Crystal, Space group, Method, Remark, Result
orthorhombic NiSc, "Cmcm, no. 63", BEEF-vdW, -, cell volume 133.6 Å³; number of atoms in the cell 8
TiMo2Al2, P4/mbm, mBEEF, -, cell volume (10 atoms) 152.5 Å³
Y2NiIn, P4/mmm, DFT (r2SCAN), -, cell volume 91.65 Å³; number of formula units Z 1
VPt3, Pm-3m, SevenNet-0 (machine-learned potential), -, cell volume (4 atoms) 60.40 Å³; volume per atom 15.10 Å³
rhombohedral AgCu(SO4)2, "R-3, no. 148", r2SCAN+U, -, "cell volume (hexagonal axes, Z = 3) 411.1 Å³"
orthorhombic Mg2Hg3Se4Te, "Imm2, no. 44", DFT (PBEsol), -, cell volume 581.1 Å³; number of formula units Z 2; volume per atom 29.05 Å³
Sr3TaNbO8, R3m, SevenNet-0 (machine-learned potential), -, cell volume (hexagonal axes) 638.3 Å³; number of atoms in the cell 39
monoclinic Ac5Pt2O12, "C2/m, no. 12", DFT (r2SCAN), -, cell volume (Z = 2) 638.8 Å³; volume per atom 16.81 Å³
tetragonal BaPdF4, "I4/mcm, no. 140", DFT (r2SCAN), -, cell volume 415.7 Å³; number of atoms in the cell 24; volume per atom 17.32 Å³
tetragonal BaRhB, "P4/nmm, no. 129", PET-OMat-S (machine-learned potential), -, cell volume 151.9 Å³; number of atoms in the cell 6
Zr2Ta2Mn3, I4/mmm, DFT (r2SCAN), -, cell volume (14 atoms) 240.9 Å³
tetragonal LaCu2Au, "P4/mmm, no. 123", PET-OMAD-S (machine-learned potential), doubtful: it relaxed to a cell whose proportions differ from the given one's by over 8%, cell volume 76.60 Å³; number of atoms in the cell 4
cubic InPt, "Pm-3m, no. 221", DFT (PBEsol), -, cell volume (2 atoms) 34.89 Å³
tetragonal CuPt, "P4/mmm, no. 123", DFT (PBE), -, cell volume (Z = 1) 27.77 Å³
tetragonal Sr5Tl3, "I4/mcm, no. 140", r2SCAN+rVV10, -, cell volume (32 atoms) 1231 Å³
Ta2O5, Pmmn, BLYP, -, cell volume 202.6 Å³; number of formula units Z 2
tetragonal CeCu2Sn2, "I4/mmm, no. 139", DFT (PBEsol), -, cell volume (10 atoms) 204.8 Å³
BaSrZrPdO6, F-43m, LC-ωPBE, -, cell volume (Z = 4) 522.7 Å³
Ruddlesden-Popper Ba3Zr2S7, "P42/mnm, no. 136", r2SCANh, -, cell volume 1288 Å³; number of formula units Z 4; volume per atom 26.84 Å³
tetragonal Ti4W, "I4/m, no. 87", optB88-vdW, -, cell volume (Z = 2) 168.0 Å³; volume per atom 16.80 Å³
Cs2CrCl4, I4/mmm, SevenNet-l3i5 (machine-learned potential), -, cell volume 455.5 Å³; number of atoms in the cell 14
hexagonal TiTaCu2, "P-6m2, no. 187", DFT (r2SCAN), -, cell volume (4 atoms) 59.14 Å³
orthorhombic MgCuPCl, "Pmm2, no. 25", PET-OMAD-S (machine-learned potential), -, cell volume 83.79 Å³; number of atoms in the cell 4; volume per atom 20.95 Å³
orthorhombic AuAl, "Pnma, no. 62", DFT (PBEsol), -, cell volume 137.2 Å³; number of formula units Z 4
tetragonal YCuO3, "P-4m2, no. 115", r2SCAN+U, -, cell volume 241.8 Å³; number of atoms in the cell 20; volume per atom 12.09 Å³
monoclinic SrAg2GeS3Se, "P21, no. 4", DFT (PBEsol), -, cell volume (16 atoms) 360.4 Å³
Ho2Mo2C3, C2/m, DFT (r2SCAN), -, cell volume 204.3 Å³; number of formula units Z 2
hexagonal Nb2InSn, "P-6m2, no. 187", DFT (r2SCAN), -, cell volume 80.04 Å³; number of atoms in the cell 4
orthorhombic TlU2Se6, "Immm, no. 71", DFT (r2SCAN), -, cell volume (18 atoms) 500.0 Å³; volume per atom 27.78 Å³
monoclinic NaAuP2, "Cm, no. 8", DFT (r2SCAN), doubtful: it relaxed to a cell whose proportions differ from the given one's by over 8%, cell volume 183.8 Å³; number of atoms in the cell 8
trigonal Sc2Hf2C3Cl2, "P-3m1, no. 164", DFT (r2SCAN), -, cell volume (Z = 1) 140.9 Å³
tetragonal RbMnP, "P4/nmm, no. 129", r2SCAN+rVV10, -, cell volume 144.3 Å³; number of formula units Z 2